Computed values

formula	space group	functional	assured density-of-states mass of the holes in HSE06 [mₑ]	mean hole mass within the layers in HSE06 [mₑ]
InScTe3	Cmc21, orthorhombic	hybrid DFT (HSE06)	0.36	0.403